Calculated properties

compound, symmetry, functional, result
C12H12F12, "P-1, #2", r2SCAN+rVV10, minimum C–H interatomic distance 1.09 Å; minimum C–F interatomic distance 1.33 Å
Ho3Ir, "Pnma, #62", r2SCAN meta-GGA, minimum Ho–Ir interatomic distance 2.72 Å
BaCu3Si, "P4/nmm, #129", r2SCAN meta-GGA, minimum Cu–Si interatomic distance 2.40 Å; minimum Ba–Cu interatomic distance 3.26 Å
V3W3Si2, "R32, #155", r2SCAN meta-GGA, minimum V–W interatomic distance 2.39 Å; minimum V–Si interatomic distance 2.64 Å
Tl3Sc2USe6, "C2/m, #12", r2SCAN+rVV10, minimum Sc–Se interatomic distance 2.73 Å; minimum U–Se interatomic distance 2.89 Å; minimum Tl–Se interatomic distance 3.20 Å
Cs2EuBr2Cl2, "I4/mmm, #139", r2SCAN+rVV10, minimum Eu–Cl interatomic distance 2.77 Å; minimum Eu–Br interatomic distance 2.98 Å; minimum Cs–Br interatomic distance 3.54 Å
La2Mg4PtAg, "Amm2, #38", r2SCAN meta-GGA, minimum Mg–Pt interatomic distance 2.79 Å; minimum Mg–Ag interatomic distance 2.87 Å; minimum La–Pt interatomic distance 2.98 Å; minimum La–Ag interatomic distance 3.02 Å
Pd12PtSb3, "P4/mmm, #123", r2SCAN meta-GGA, minimum Pd–Sb interatomic distance 2.71 Å; NN Pd–Pd separation 2.80 Å; minimum Pd–Pt interatomic distance 2.80 Å
K3NdSm2S6, "C2/m, #12", r2SCAN+rVV10, minimum Sm–S interatomic distance 2.82 Å; minimum Nd–S interatomic distance 2.85 Å; minimum K–S interatomic distance 3.17 Å
TiPd9Cu2, P4/mmm, r2SCAN meta-GGA, minimum Pd–Cu interatomic distance 2.69 Å; NN Pd–Pd separation 2.72 Å; minimum Ti–Pd interatomic distance 2.72 Å
Sc3Pd7, "C2/m, #12", r2SCAN meta-GGA, minimum Sc–Pd interatomic distance 2.68 Å
Th3Au4, "R-3, #148", r2SCAN meta-GGA, minimum Th–Au interatomic distance 3.01 Å